Within r²SCAN+rVV10, 8H hexagonal perovskite LiBa4Nb3O12 is found to have a density ρ of 6.18 g/cc, a ΔE vs. competing phases of -41 meV atom⁻¹ and a crystal binding energy relative to isolated atoms of 6.47 eV per atom.
sodium cuprate(III) (NaCuO2) (Cmcm) was studied in r²SCAN, where its density ρ equals 3.82 g/cc, its ΔE vs. competing phases equals 9 meV atom⁻¹ and its crystal binding energy relative to isolated atoms equals 3.81 eV per atom.
CaAl2Si2 (P-3m1) was studied in HSE06, where its density ρ equals 2.36 g/cc and its ΔE vs. competing phases equals -91 meV atom⁻¹.
YbNiSb (F-43m) was studied in r²SCAN, where its density ρ equals 9.32 g/cc and its crystal binding energy relative to isolated atoms equals 3.84 eV per atom.
BeSiO3 (I-42d) was studied in r²SCAN, where its density ρ equals 2.77 g/cc and its crystal binding energy relative to isolated atoms equals 6.31 eV per atom.
Within r²SCAN+D4, (SF2)(SOF2) (P1) is found to have a density ρ of 2.20 g/cc and a ΔE vs. competing phases of 181 meV atom⁻¹.
SrTi2SnO6 (R3m) was studied in r²SCAN, where its density ρ equals 5.37 g/cc, its ΔE vs. competing phases equals 67 meV atom⁻¹ and its crystal binding energy relative to isolated atoms equals 6.09 eV per atom.
Within r²SCAN, K2CaSnI6 (P21/m) is found to have a density ρ of 3.05 g/cc, a ΔE vs. competing phases of 36 meV atom⁻¹ and a crystal binding energy relative to isolated atoms of 2.83 eV per atom.
Within r²SCAN, Ba2HfReO6 (Pmma) is found to have a density ρ of 8.77 g/cc and a crystal binding energy relative to isolated atoms of 6.46 eV per atom.
Within r²SCAN, NbCoB (Pnma) (NSP calculation) is found to have a density ρ of 8.31 g/cc, a crystal binding energy relative to isolated atoms of 6.30 eV per atom and a density of states at the Fermi energy of 0.75 per eV per atom.
Within r²SCAN, CeCo4B (P6/mmm) (NSP calculation) is found to have a density ρ of 8.96 g/cc, a crystal binding energy relative to isolated atoms of 4.94 eV per atom and a density of states at the Fermi energy of 1.19 per eV per atom.
AcCoPb2 (Cmcm) was studied in GGA-PBEsol, where its density ρ equals 11.30 g/cc and its density of states at the Fermi energy equals 0.68 per eV per atom.
Within r²SCAN+U+rVV10, FeNbCl6 (P-1) is found to have a density ρ of 3.34 g/cc and a ΔE vs. competing phases of 69 meV atom⁻¹.
LuAl2B6 (P6/mmm) was studied in GGA-PBEsol, where its density ρ equals 5.91 g/cc and its density of states at the Fermi energy equals 0.17 per eV per atom.
Cu3Tl2Ga8Pb2 (I4/mmm) (NSP calculation) was studied in r²SCAN, where its density ρ equals 8.44 g/cc, its crystal binding energy relative to isolated atoms equals 2.97 eV per atom and its density of states at the Fermi energy equals 0.413 per eV per atom.
Within r²SCAN, sodium triborate (NaB3O5) (P21) is found to have a density ρ of 2.60 g/cc, a ΔE vs. competing phases of 29 meV atom⁻¹ and a crystal binding energy relative to isolated atoms of 6.29 eV per atom. Measurements on (Na2O)0.25(B2O3)0.75 (alloy, amorphous) find a density of 2.266 g/cm³ (annealed glass, batch composition, Archimedes in kerosene).
Sr2SbTe (C2/m) was studied in r²SCAN, where its density ρ equals 4.83 g/cc, its ΔE vs. competing phases equals 59 meV atom⁻¹ and its crystal binding energy relative to isolated atoms equals 3.65 eV per atom.
Ga9As7S2Cl2 (Pmn21) was studied in vdW-DF3-opt2, where its density ρ equals 4.46 g/cc and its ΔE vs. competing phases equals 20 meV atom⁻¹.
Within GGA-PBE, KSbS2 (C2/c) is found to have a density ρ of 2.99 g/cc, a ΔE vs. competing phases of -38 meV atom⁻¹ and a crystal binding energy relative to isolated atoms of 3.18 eV per atom. When KSbS2 (C2/c) is measured, the density is 3.26 g/cm³ (monoclinic, X-ray density).
Within r²SCAN+rVV10, copper tantalum telluride (Cu3TaTe4) (P-43m) is found to have a density ρ of 7.12 g/cc, a ΔE vs. competing phases of -70 meV atom⁻¹ and a crystal binding energy relative to isolated atoms of 4.14 eV per atom.
GdBiF6 (P21/m) was studied in r²SCAN, where its density ρ equals 7.69 g/cc, its ΔE vs. competing phases equals 3 meV atom⁻¹ and its crystal binding energy relative to isolated atoms equals 4.96 eV per atom.
Within r²SCAN, LiOsSi (P4/nmm) is found to have a density ρ of 7.24 g/cc, a crystal binding energy relative to isolated atoms of 4.98 eV per atom and a density of states at the Fermi energy of 0.472 per eV per atom.
Within GGA-PBEsol, WSi3C4 (P3m1) is found to have a density ρ of 5.995 g/cc, an average nearest-neighbour interatomic distance of 1.903 Å, a cell parameter a of 3.086 Å, a c of 10.61 Å and a ⟨d_NN⟩ (W site, 4-fold coordination) of 2.042 Å.
LiAsTeS (P1) was studied in r²SCAN+D4, where its density ρ equals 4.23 g/cc, its ΔE vs. competing phases equals 48 meV atom⁻¹ and its density of states at the Fermi energy equals 0.00 per eV per atom.